At the r²SCAN+rVV10 with HSE06 band edges level, F-43m AlP(110) on Fm-3m RbCl(100) shows a valence band step from RbCl to AlP of 2.49 eV and a conduction band step from RbCl to AlP of -1.54 eV. At the DFT (r2SCAN) level, MgPt6Bi (P4/mmm) shows an optical absorption per unit volume of a small spherical particle in water between 400 and 700 nm of 9.2 μm²/μm³ and an optical absorption per unit volume of a small spherical particle in water between 700 and 1350 nm of 2.8 μm²/μm³. According to PBEsol+DMFT, RhSn2 (Fm-3m) has a maximum PM-phase persistent d-shell moment of 0.028 Bohr magnetons, a max. instantaneous d moment of 1.108 Bohr magnetons and a ratio of the quasiparticle effective mass to the band mass of 1.029. At the DFT (r2SCAN) level, Cm6HfO12 (R-3) shows an rms displacement of Cm along c at 298 K of 0.063 angstrom, a Cm rms vibrational amplitude normal to the c-axis at 298 K of 0.065 angstrom, a 298 K rms displacement ⟨u_c²⟩^(1/2) of hafnium atoms of 0.062 angstrom, a root-mean-square displacement of hafnium perpendicular to the c axis at 298 K of 0.059 angstrom, a 298 K rms displacement ⟨u_c²⟩^(1/2) of oxygen atoms of 0.082 angstrom and a root-mean-square displacement of oxygen perpendicular to the c axis at 298 K of 0.084 angstrom. At the vdW-DF-cx level, Ag5Si2Y2 (P4/mmm) (on the lattice of Y2Pd5Si2) shows a density of states within about 0.2 eV of the Fermi energy of 0.502 states/eV per atom. At the hybrid DFT (HSE06) level, a tungsten-site vacancy (V_W) in strontium magnesium tungstate (I4/m) shows a transition level (2-/6-) above E_v of 2.83 eV and a transition level (2-/6-) below E_c of 1.63 eV. According to DFT (PBEsol), Co5Fe4 (I4/mmm) has a speed of sound (shear waves, polycrystal) of 3.433 km s⁻¹ and a Θ_D (elastic) of 514.6 K. According to DFT (r2SCAN), BiGaPt2Zr2 (I-42d) has a maximum TSM electromechanical coupling k² of 0.1 %, a maximum effective transverse piezoelectric stress constant of a clamped thin film of 0.09 C/m2 and a (e_31,f²/ε)_max of 0.04 GPa. According to r²SCAN+rVV10, Br5CaInTl2 (Cmc21) has a 6s orbital population per Tl atom (occupied states) of 1.9, a thallium 6s band centre (filled states only, valence band top at zero) of -4.17 eV, a 6p orbital population per Tl atom (occupied states) of 0.8, a 5s orbital population per In atom (occupied states) of 1.9, an indium 5s band centre (filled states only, valence band top at zero) of -2.46 eV and a 5p orbital population per In atom (occupied states) of 0.9. At the DFT (r2SCAN) level, AlRu4Ti3 (I4/mmm) shows an imaginary part of the interband dielectric function at 3 eV of 29 and an imaginary part of the interband dielectric function at 5 eV of 12. According to r²SCAN+rVV10, C12H19NNiSi (P-1) has a calculated electronic band gap of 2.72 eV. According to r²SCAN with HSE06 band edges, interstitial Cd in CdSO4·H2O (P21/c) has a number of unpaired spins in charge state +2 of 0.00, a number of unpaired spins in charge state 0 of 0.00, a number of unpaired spins in charge state -1 of 1 and a number of unpaired spins in charge state -2 of 0.00. At the DFT (r2SCAN) level, Ca2PPd2Pt6 (Amm2) shows an imaginary part of the interband dielectric function at 0.5 eV of 87, an imaginary part of the interband dielectric function at 0.75 eV of 52, an imaginary part of the interband dielectric function at 1 eV of 38, an imaginary part of the interband dielectric function at 1.25 eV of 34, an imaginary part of the interband dielectric function at 1.5 eV of 32 and an imaginary part of the interband dielectric function at 2 eV of 22. According to r²SCAN with spin–orbit coupling, CuFe4Mo (F-43m) has a magnetization due to electron spin of 1.14 T. According to DFT (r2SCAN), MnN3SrZr (P21/m) has a conduction-band effective mass at 11° from [101] of 0.66 m0, a conduction-band effective mass at 17° from [10−1] of 1.7 m0 and a m_e*[010] of 3.2 m0. At the r²SCAN+U level, RbNa7Co2O6 (C2/m) (remark: without LO-TO splitting) shows an ω_max(Γ) of 650 cm⁻¹. At the DFT (r2SCAN) level, Ni5PdTi6 (C2/m) shows a plasma frequency ω_p of 3.01 eV, a root mean square (RMS) electron velocity on the Fermi surface of 2.61 ×10⁵ m/s, a ρλ of 15.2 ×10⁻¹⁶ Ω m², a minimum plasma energy ħω_p of 1.98 eV, a max. plasma freq. of 3.98 eV and a product of bulk resistivity and mean free path (ρ_0λ) along the optimal axis of 9.23 ×10⁻¹⁶ Ω m². At the DFT (r2SCAN) level, AuBi8Ni3 (R-3) shows a hyperbolic bandwidth of 0.00 eV and an absorptive part ε_2 of the interband dielectric function averaged from 800 to 2500 nm of 66. At the the study of a defect (r²SCAN, against HSE06's band edges, with one trapped carrier's self-interaction removed) level, a phosphorus dopant on a selenium site (P_Se) in β-gallium(III) selenide (Cc) shows an E_f(defect) at E_F = (E_V + E_C)/2 for the most favorable chemical potentials of 0.66 eV and a ΔH_f of the defect at E_F = E_VBM + E_g/2 on its energetically preferred site, in its most favorable growth limit of 0.64 eV. According to r²SCAN+U, Fe9O24Ti7 (P1) has a calculated electronic band gap of 1.01 eV. According to DFT (r2SCAN), NdP5O14 (Pmna) has a m_e* along a of 0.55 m0, a m_e*[010] of 0.59 m0 and a conduction-band effective mass along c of 0.60 m0. At the r²SCAN+rVV10 with HSE06 band edges level, I4/mmm molybdenum disilicide (001)/Fm-3m strontium selenide (100) (remark: this method failed a lab check: a barrier's change between two metals on one substrate) shows an n-type barrier height of 0.87 eV and a p-type barrier height of 2.07 eV. At the r²SCAN with HSE06 band edges level, a nickel dopant on a hafnium site (Ni_Hf) in B6HfO18Sr7 (R-3) (remark: further charges may be stable) shows a luminescence band width at 300 K for capture of an electron by the defect with charge -1 of 0.77 eV. At the DFT (r2SCAN) level, BiCdPSi (I212121) shows a maximum first-shell bond length around cadmium of 2.849 angstrom.